1. TlFeBr4 in No. 52: r2SCAN meta-GGA (remark: not the ground state) unit-cell volume 829.1 Å³, number of atoms in the cell 24
2. PtPd3 in No. 139: PET-OMAD-S (machine-learned potential) conventional cell volume 116.9 Å³, number of formula units Z 2, volume per atom 14.61 Å³
3. Ga2SiS in No. 122: vdW-DF2 cell volume V 393.6 Å³, number of formula units Z 4
4. RbNa2Tl2In2I7 in No. 139: r2SCAN meta-GGA unit cell volume 1175 Å³, number of formula units Z 2
5. Sc6RuSb2 in No. 189: r2SCAN meta-GGA cell volume 200.6 Å³, number of atoms in the cell 9
6. TiReCoSi in No. 216: r2SCAN meta-GGA conventional cell volume (Z = 4) 204.2 Å³
7. TiCu2Zn in No. 216: r2SCAN meta-GGA cell volume (16 atoms) 208.8 Å³
8. lead polonide in No. 225: optB86b-vdW cell volume V (Z = 4) 292.0 Å³
9. Fe8GaSn5Ge2 in No. 139: MACE-MPA-0 (machine-learned potential) volume of the unit cell (32 atoms) 473.1 Å³
10. NiMo17S36 in No. 38: HSE06+D3 volume of the conventional unit cell 1798 Å³, number of atoms in the cell 108
11. Cu2CrSnS4 in No. 121: MACE-MPA-0 (machine-learned potential) (remark: doubtful: it relaxed to a cell whose proportions differ from the given one's by over 8%) unit cell volume 328.6 Å³, number of atoms in the cell 16, volume per atom 20.54 Å³
12. ScTaC2 in R-3m: DFT (PBEsol) cell volume V (hexagonal axes, 12 atoms) 137.2 Å³, volume per atom 11.43 Å³
13. Ag2MgP2S6 in No. 15: r2SCAN+rVV10 volume of the conventional unit cell 913.0 Å³, number of atoms in the cell 44
14. RaSrHf2O6 in No. 65: r2SCAN meta-GGA unit cell volume 576.8 Å³, number of atoms in the cell 40
15. Hg3BeSe2Te2 in No. 160: r2SCAN meta-GGA unit cell volume (hexagonal axes) 704.6 Å³, number of atoms in the cell 24
16. KGaMo2O8 in No. 147: r2SCAN meta-GGA unit cell volume 191.2 Å³, number of atoms in the cell 12